Computed values

Crystal & Space group & Method & Result \\
\hline
YAgSb$_2$ & P4/nmm & r²SCAN & volume of the conventional unit cell (Z = 2) 197.0 Å³ \\
TaMo$_5$Pt$_2$ & P$\bar{4}$m2 & PET-OMat-S (machine-learned potential) & volume of the conventional unit cell 127.8 Å³; number of formula units Z 1; volume per atom 15.98 Å³ \\
CaPdAl6 & P4/mmm & r²SCAN & volume of the conventional unit cell (8 atoms) 154.3 Å³ \\
K$_2$LiScI$_6$ & I4/m & BEEF-vdW & volume of the conventional unit cell (Z = 2) 790.9 Å³ \\
Y2Sc2Te3Se2S2 & P-1 & r²SCAN & volume of the conventional unit cell (Z = 1) 301.7 Å³; volume per atom 27.43 Å³ \\
BaSr$_2$Mg$_2$Ga$_2$ & R$\bar{3}$m & r²SCAN & volume of the conventional unit cell (hexagonal axes) 700.6 Å³; number of formula units Z 3; volume per atom 33.36 Å³ \\
V$_2$CrIr$_9$ & P4/mmm & r²SCAN & volume of the conventional unit cell (Z = 1) 165.9 Å³ \\
rock-salt ZnTe & Fm$\bar{3}$m & LDA & volume of the conventional unit cell (8 atoms) 173.6 Å³ \\